Simulation summary

r²SCAN predicts that orthorhombic MgZr$_2$Co$_2$ intermetallic (space group Immm, #71) has an energy above hull (E$_{hull}$) of 144 meV atom⁻¹, a cohesive energy of 4.62 eV/atom, a DOS(E$_F$) of 0.57 per eV per atom, an unrenormalized Sommerfeld coefficient γ$_0$ of 6.65 mJ/(mol K²) and a crystal density of 6.36 g/cm³.
PBEsol+DMFT predicts that VCo3Ni4 (space group I4/mmm) has a Sommerfeld coefficient γ of 91.92 mJ/(mol K²).